Task: estimate the DFT-PBE result for cubic Au in Fm-3m.
Answer: cell volume (4 atoms) 71.66 Å³

Q: What does PET-OMAD-S (machine-learned potential) give for tetragonal lead mercury zinc sulfide PbHg2ZnS4 in I-42m?
A: The cell volume is 406.7 Å³, the number of atoms in the cell is 16 and the volume per atom is 25.42 Å³.

Task: estimate the DFT-r2SCAN result for zinc-blende BiIn.
Answer: cell volume 308.7 Å³ and number of formula units Z 4

Q: What does SevenNet-l3i5 (machine-learned potential) give for tetragonal Fe-Ni-Au compound Fe2Ni3Au in P4/mmm?
A: The cell volume is 75.95 Å³ and the number of atoms in the cell is 6.

Task: estimate the DFT-r2SCAN result for beta-MoB in Cmcm.
Answer: cell volume (8 atoms) 82.40 Å³

Q: What does DFT-PBE give for InGaAlSb3 in P3m1?
A: The cell volume (6 atoms) is 193.3 Å³.

Task: estimate the PET-MAD-S 1.6 (machine-learned potential) result for FrPtCl6 in R-3m.
Answer: cell volume (hexagonal axes, 24 atoms) 706.1 Å³

Task: estimate the DFT-r2SCAN result for Ni2SiP in Pbca.
Answer: cell volume 393.0 Å³ and number of atoms in the cell 32